- Hf₃Pt₄Bi₂Sb₂ (space group I-42m), conduction-band electrons: r2SCAN + spin-orbit coupling (remark: The undoped crystal's own electrons and holes change the coefficient by 10 μV/K or more up to 10¹⁸ per cm³ at 600 K and up to 10¹⁹ at 900 K, and the second set's often at heavier doping and lower temperature too. Those values hang on the gap, and on giving electrons and holes the same relaxation time. HSE06 gives these bands a gap of 0.71 eV) thermopower at 600 K for a doping level of 1e+18 cm⁻³ -422 μV K⁻¹, thermopower at 600 K for a doping level of 1e+19 cm⁻³ -268 μV K⁻¹, thermopower at 600 K for a doping level of 1e+20 cm⁻³ -109 μV K⁻¹, thermopower at 600 K for a doping level of 1e+21 cm⁻³ -69 μV K⁻¹
- Sr₂OI₂ (space group Ibam), hole carriers: r2SCAN + spin-orbit coupling thermopower at 600 K for a doping level of 1e+18 cm⁻³ 682 μV K⁻¹, thermopower at 600 K for a doping level of 1e+19 cm⁻³ 485 μV K⁻¹, thermopower at 600 K for a doping level of 1e+20 cm⁻³ 295 μV K⁻¹, thermopower at 600 K for a doping level of 1e+21 cm⁻³ 130 μV K⁻¹
- BaGa₄O₇ (space group P6₃/m), hole carriers: HSE06 + spin-orbit coupling thermopower at 600 K for a doping level of 1e+18 cm⁻³ 818 μV K⁻¹, thermopower at 600 K for a doping level of 1e+19 cm⁻³ 620 μV K⁻¹, thermopower at 600 K for a doping level of 1e+20 cm⁻³ 422 μV K⁻¹, thermopower at 600 K for a doping level of 1e+21 cm⁻³ 227 μV K⁻¹
- ZnPdPt₂O₆ (space group Cmmm), hole carriers: HSE06 + spin-orbit coupling thermopower at 600 K for a doping level of 1e+18 cm⁻³ 717 μV K⁻¹, thermopower at 600 K for a doping level of 1e+19 cm⁻³ 518 μV K⁻¹, thermopower at 600 K for a doping level of 1e+20 cm⁻³ 321 μV K⁻¹, thermopower at 600 K for a doping level of 1e+21 cm⁻³ 125 μV K⁻¹
- La₃CuSiSe₇ (space group P6₃), conduction-band electrons: HSE06 + spin-orbit coupling thermopower at 600 K for a doping level of 1e+18 cm⁻³ -581 μV K⁻¹, thermopower at 600 K for a doping level of 1e+19 cm⁻³ -383 μV K⁻¹, thermopower at 600 K for a doping level of 1e+20 cm⁻³ -191 μV K⁻¹, thermopower at 600 K for a doping level of 1e+21 cm⁻³ -26 μV K⁻¹
- CsAu(NH₃) (space group C2/c), conduction-band electrons: r2SCAN + spin-orbit coupling (remark: The undoped crystal's own electrons and holes change the coefficient by 10 μV/K or more up to 10¹⁸ per cm³ at 900 K, and the second set's often at heavier doping and lower temperature too. Those values hang on the gap, and on giving electrons and holes the same relaxation time. r2SCAN usually makes a gap too narrow. HSE06 gives these bands a gap of 1.08 eV) thermopower at 600 K for a doping level of 1e+18 cm⁻³ -625 μV K⁻¹, thermopower at 600 K for a doping level of 1e+19 cm⁻³ -428 μV K⁻¹, thermopower at 600 K for a doping level of 1e+20 cm⁻³ -235 μV K⁻¹, thermopower at 600 K for a doping level of 1e+21 cm⁻³ -72 μV K⁻¹
- CaSc₂Te₄ (space group P2/m), hole carriers: HSE06 + spin-orbit coupling thermopower at 600 K for a doping level of 1e+18 cm⁻³ 425 μV K⁻¹, thermopower at 600 K for a doping level of 1e+19 cm⁻³ 250 μV K⁻¹, thermopower at 600 K for a doping level of 1e+20 cm⁻³ 114 μV K⁻¹
- Ag₂Si₂O₅ (space group Pbcn), hole carriers: HSE06 + spin-orbit coupling thermopower at 600 K for a doping level of 1e+18 cm⁻³ 770 μV K⁻¹, thermopower at 600 K for a doping level of 1e+19 cm⁻³ 572 μV K⁻¹, thermopower at 600 K for a doping level of 1e+20 cm⁻³ 374 μV K⁻¹, thermopower at 600 K for a doping level of 1e+21 cm⁻³ 180 μV K⁻¹
- SmMgGa (space group P-62m), hole carriers: r2SCAN + spin-orbit coupling (remark: The undoped crystal's own electrons and holes change the coefficient by 10 μV/K or more up to 10²⁰ per cm³ at 300 K, up to 10²¹ at 600 K and up to 10²¹ at 900 K, and the second set's often at heavier doping and lower temperature too. Those values, of which some even have their sign reversed, hang on the overlap, and on giving electrons and holes the same relaxation time. r2SCAN can close a real gap. In the DFT code and without spin-orbit coupling, HSE06 gives these bands no gap) thermopower at 600 K for a doping level of 1e+18 cm⁻³ -37 μV K⁻¹, thermopower at 600 K for a doping level of 1e+19 cm⁻³ -36 μV K⁻¹, thermopower at 600 K for a doping level of 1e+20 cm⁻³ -27 μV K⁻¹, thermopower at 600 K for a doping level of 1e+21 cm⁻³ 43 μV K⁻¹
- Ca₂SnO₂S₂ (space group C2/m), hole carriers: r2SCAN + spin-orbit coupling thermopower at 600 K for a doping level of 1e+18 cm⁻³ 747 μV K⁻¹, thermopower at 600 K for a doping level of 1e+19 cm⁻³ 549 μV K⁻¹, thermopower at 600 K for a doping level of 1e+20 cm⁻³ 353 μV K⁻¹, thermopower at 600 K for a doping level of 1e+21 cm⁻³ 173 μV K⁻¹
- cristobalite-type BAsO₄ (space group I-4), hole carriers: r2SCAN + spin-orbit coupling thermopower at 600 K for a doping level of 1e+18 cm⁻³ 862 μV K⁻¹, thermopower at 600 K for a doping level of 1e+19 cm⁻³ 664 μV K⁻¹, thermopower at 600 K for a doping level of 1e+20 cm⁻³ 466 μV K⁻¹, thermopower at 600 K for a doping level of 1e+21 cm⁻³ 269 μV K⁻¹
- BaMgTe₂O₇ (space group Ama2), conduction-band electrons: r2SCAN + spin-orbit coupling thermopower at 600 K for a doping level of 1e+18 cm⁻³ -646 μV K⁻¹, thermopower at 600 K for a doping level of 1e+19 cm⁻³ -447 μV K⁻¹, thermopower at 600 K for a doping level of 1e+20 cm⁻³ -250 μV K⁻¹, thermopower at 600 K for a doping level of 1e+21 cm⁻³ -65 μV K⁻¹
- BeSnAsP (space group Cc), conduction-band electrons: HSE06 + spin-orbit coupling thermopower at 600 K for a doping level of 1e+18 cm⁻³ -555 μV K⁻¹, thermopower at 600 K for a doping level of 1e+19 cm⁻³ -358 μV K⁻¹, thermopower at 600 K for a doping level of 1e+20 cm⁻³ -177 μV K⁻¹, thermopower at 600 K for a doping level of 1e+21 cm⁻³ -86 μV K⁻¹
- Ag₂GeSe₂S (space group Cmc2₁), hole carriers: HSE06 + spin-orbit coupling thermopower at 600 K for a doping level of 1e+18 cm⁻³ 607 μV K⁻¹, thermopower at 600 K for a doping level of 1e+19 cm⁻³ 410 μV K⁻¹, thermopower at 600 K for a doping level of 1e+20 cm⁻³ 220 μV K⁻¹, thermopower at 600 K for a doping level of 1e+21 cm⁻³ 99 μV K⁻¹
- SrGa₂O(BO₃)₂ (space group R32), conduction-band electrons: r2SCAN + spin-orbit coupling thermopower at 600 K for a doping level of 1e+18 cm⁻³ -507 μV K⁻¹, thermopower at 600 K for a doping level of 1e+19 cm⁻³ -311 μV K⁻¹, thermopower at 600 K for a doping level of 1e+20 cm⁻³ -134 μV K⁻¹
- La₅AgSe₈ (space group I-4), hole carriers: r2SCAN + spin-orbit coupling thermopower at 600 K for a doping level of 1e+18 cm⁻³ 682 μV K⁻¹, thermopower at 600 K for a doping level of 1e+19 cm⁻³ 484 μV K⁻¹, thermopower at 600 K for a doping level of 1e+20 cm⁻³ 286 μV K⁻¹, thermopower at 600 K for a doping level of 1e+21 cm⁻³ 92 μV K⁻¹
- CuSbAs₂ (space group I-42d), conduction-band electrons: HSE06 + spin-orbit coupling thermopower at 600 K for a doping level of 1e+18 cm⁻³ -15 μV K⁻¹, thermopower at 600 K for a doping level of 1e+19 cm⁻³ -41 μV K⁻¹, thermopower at 600 K for a doping level of 1e+20 cm⁻³ -138 μV K⁻¹, thermopower at 600 K for a doping level of 1e+21 cm⁻³ -71 μV K⁻¹
- BiAl2S4 (space group P4/nnc), electrons: HSE06 + spin-orbit coupling thermopower at 600 K for a doping level of 1e+18 cm⁻³ -678 μV K⁻¹, thermopower at 600 K for a doping level of 1e+19 cm⁻³ -479 μV K⁻¹, thermopower at 600 K for a doping level of 1e+20 cm⁻³ -280 μV K⁻¹, thermopower at 600 K for a doping level of 1e+21 cm⁻³ -75 μV K⁻¹
- Sb₂F₇ (space group P2₁/m), hole carriers: HSE06 + spin-orbit coupling thermopower at 600 K for a doping level of 1e+18 cm⁻³ 709 μV K⁻¹, thermopower at 600 K for a doping level of 1e+19 cm⁻³ 511 μV K⁻¹, thermopower at 600 K for a doping level of 1e+20 cm⁻³ 315 μV K⁻¹, thermopower at 600 K for a doping level of 1e+21 cm⁻³ 139 μV K⁻¹
- Sr2Sb2O2Te3 (space group C2/m), holes: r2SCAN + spin-orbit coupling (remark: The undoped crystal's own electrons and holes change the coefficient by 10 μV/K or more up to 10¹⁹ per cm³ at 600 K and up to 10¹⁹ at 900 K, and the second set's often at heavier doping and lower temperature too. Those values hang on the gap, and on giving electrons and holes the same relaxation time. r2SCAN usually makes a gap too narrow. HSE06 gives these bands a gap of 0.53 eV) thermopower at 600 K for a doping level of 1e+19 cm⁻³ 263 μV K⁻¹, thermopower at 600 K for a doping level of 1e+20 cm⁻³ 137 μV K⁻¹
- tetragonal perovskite BaTiO₃, hole carriers: HSE06 + spin-orbit coupling thermopower at 600 K for a doping level of 1e+18 cm⁻³ 711 μV K⁻¹, thermopower at 600 K for a doping level of 1e+19 cm⁻³ 512 μV K⁻¹, thermopower at 600 K for a doping level of 1e+20 cm⁻³ 315 μV K⁻¹, thermopower at 600 K for a doping level of 1e+21 cm⁻³ 126 μV K⁻¹
- β-CsPbBr₃, hole carriers: r2SCAN + spin-orbit coupling thermopower at 600 K for a doping level of 1e+18 cm⁻³ 388 μV K⁻¹, thermopower at 600 K for a doping level of 1e+19 cm⁻³ 202 μV K⁻¹, thermopower at 600 K for a doping level of 1e+20 cm⁻³ 75 μV K⁻¹
- BaSr(O2)2 (space group C2/m), holes: HSE06 + spin-orbit coupling thermopower at 600 K for a doping level of 1e+18 cm⁻³ 802 μV K⁻¹, thermopower at 600 K for a doping level of 1e+19 cm⁻³ 604 μV K⁻¹, thermopower at 600 K for a doping level of 1e+20 cm⁻³ 407 μV K⁻¹, thermopower at 600 K for a doping level of 1e+21 cm⁻³ 219 μV K⁻¹
- CuAlTe₂ (space group Pm), hole carriers: r2SCAN + spin-orbit coupling (remark: The undoped crystal's own electrons and holes change the coefficient by 10 μV/K or more up to 10¹⁸ per cm³ at 900 K, and the second set's often at heavier doping and lower temperature too. Those values hang on the gap, and on giving electrons and holes the same relaxation time. r2SCAN usually makes a gap too narrow. HSE06 gives these bands a gap of 1.30 eV) thermopower at 600 K for a doping level of 1e+18 cm⁻³ 538 μV K⁻¹, thermopower at 600 K for a doping level of 1e+19 cm⁻³ 344 μV K⁻¹, thermopower at 600 K for a doping level of 1e+20 cm⁻³ 182 μV K⁻¹, thermopower at 600 K for a doping level of 1e+21 cm⁻³ 87 μV K⁻¹
- La₂SnO₂S₃ (space group Pnma), hole carriers: r2SCAN + spin-orbit coupling thermopower at 600 K for a doping level of 1e+18 cm⁻³ 648 μV K⁻¹, thermopower at 600 K for a doping level of 1e+19 cm⁻³ 451 μV K⁻¹, thermopower at 600 K for a doping level of 1e+20 cm⁻³ 268 μV K⁻¹, thermopower at 600 K for a doping level of 1e+21 cm⁻³ 130 μV K⁻¹
- Tm(HCO₂)₃ (space group R3m), conduction-band electrons: hybrid DFT (HSE06) thermopower at 600 K for a doping level of 1e+18 cm⁻³ -670 μV K⁻¹, thermopower at 600 K for a doping level of 1e+19 cm⁻³ -472 μV K⁻¹, thermopower at 600 K for a doping level of 1e+20 cm⁻³ -278 μV K⁻¹, thermopower at 600 K for a doping level of 1e+21 cm⁻³ -110 μV K⁻¹
- Cd4ZnTe5 (space group R3m), holes: r2SCAN + spin-orbit coupling (remark: The undoped crystal's own electrons and holes change the coefficient by 10 μV/K or more up to 10¹⁸ per cm³ at 900 K, and the second set's often at heavier doping and lower temperature too. Those values hang on the gap, and on giving electrons and holes the same relaxation time. r2SCAN usually makes a gap too narrow. HSE06 gives these bands a gap of 1.28 eV) thermopower at 600 K for a doping level of 1e+18 cm⁻³ 542 μV K⁻¹, thermopower at 600 K for a doping level of 1e+19 cm⁻³ 347 μV K⁻¹, thermopower at 600 K for a doping level of 1e+20 cm⁻³ 174 μV K⁻¹, thermopower at 600 K for a doping level of 1e+21 cm⁻³ 60 μV K⁻¹
- CaMgIn4S8 (space group R3m), electrons: r2SCAN + spin-orbit coupling thermopower at 600 K for a doping level of 1e+18 cm⁻³ -343 μV K⁻¹, thermopower at 600 K for a doping level of 1e+19 cm⁻³ -162 μV K⁻¹, thermopower at 600 K for a doping level of 1e+20 cm⁻³ -50 μV K⁻¹
- GeS₂ (space group I-42d), conduction-band electrons: HSE06 + spin-orbit coupling thermopower at 600 K for a doping level of 1e+18 cm⁻³ -680 μV K⁻¹, thermopower at 600 K for a doping level of 1e+19 cm⁻³ -482 μV K⁻¹, thermopower at 600 K for a doping level of 1e+20 cm⁻³ -288 μV K⁻¹, thermopower at 600 K for a doping level of 1e+21 cm⁻³ -134 μV K⁻¹
- AgNbTeO₆ (space group P-31c), hole carriers: HSE06 + spin-orbit coupling thermopower at 600 K for a doping level of 1e+18 cm⁻³ 762 μV K⁻¹, thermopower at 600 K for a doping level of 1e+19 cm⁻³ 564 μV K⁻¹, thermopower at 600 K for a doping level of 1e+20 cm⁻³ 367 μV K⁻¹, thermopower at 600 K for a doping level of 1e+21 cm⁻³ 179 μV K⁻¹
- BeGeP2 (space group I-42d), electrons: r2SCAN + spin-orbit coupling (remark: The undoped crystal's own electrons and holes change the coefficient by 10 μV/K or more up to 10¹⁸ per cm³ at 900 K, and the second set's often at heavier doping and lower temperature too. Those values hang on the gap, and on giving electrons and holes the same relaxation time. r2SCAN usually makes a gap too narrow. HSE06 gives these bands a gap of 1.58 eV) thermopower at 600 K for a doping level of 1e+18 cm⁻³ -541 μV K⁻¹, thermopower at 600 K for a doping level of 1e+19 cm⁻³ -346 μV K⁻¹, thermopower at 600 K for a doping level of 1e+20 cm⁻³ -172 μV K⁻¹, thermopower at 600 K for a doping level of 1e+21 cm⁻³ -75 μV K⁻¹
- ScAl₃C₃ (space group P6₃/mmc), hole carriers: r2SCAN + spin-orbit coupling (remark: The undoped crystal's own electrons and holes change the coefficient by 10 μV/K or more up to 10¹⁹ per cm³ at 600 K and up to 10²⁰ at 900 K, and the second set's often at heavier doping and lower temperature too. Those values, of which some even have their sign reversed, hang on the gap, and on giving electrons and holes the same relaxation time. r2SCAN usually makes a gap too narrow. HSE06 gives these bands a gap of 0.74 eV) thermopower at 600 K for a doping level of 1e+19 cm⁻³ 238 μV K⁻¹, thermopower at 600 K for a doping level of 1e+20 cm⁻³ 132 μV K⁻¹